Formula  Space group  Case  Theory  Result
Cu2AgSbSe4  I-42m, #121  Mg_i center  the study of a defect (r2SCAN, against HSE06's band edges)  defect formation energy (DFE) with EF at the center of the band gap, under defect-favoring growth conditions 1.67 eV; energy to form the interstitial from its elemental reservoir at a mid-gap Fermi level -1.02 eV
PuAg2SrF8  Pmmm, #47  -  r2SCAN+U  formation energy from the elements -3.07 eV/atom
TlCsTe2  I4/mcm, #140  -  r2SCAN+rVV10 shifted to the HSE06 gap  n∞ 2.83; optical dielectric constant 7.99; refractive index at 589 nm 4.02; zero-frequency electronic birefringence Δn(0) 0.352; refractive-index anisotropy at 589 nm 0.288; direct absorption onset at α = 1 μm⁻¹ 1.87 eV
Th4SiGe3Se4  C2/m  -  DFT (PBEsol)  calculated Eg 0.00 eV